r2SCAN gives TiW7 (space group #65) a cell volume (Z = 2) of 254.7 Å³.
LDA gives Pt3Ag2Cu (space group #164) a cell volume (6 atoms) of 86.93 Å³.
LDA gives monoclinic hafnium dioxide (space group #14) a cell volume of 132.3 Å³ and a number of atoms in the cell of 12.
PBEsol gives germanium-II a cell volume (4 atoms) of 73.37 Å³.